Simulation summary

According to r2SCAN, Au6CuZn5 in #65 has a G-modulus of 20.5 GPa, an E of 58.5 GPa, a Poisson ratio (ν) of 0.43, a ρ_calc of 14.1 g/cm3, a B of 139 GPa and a universal anisotropy of 21.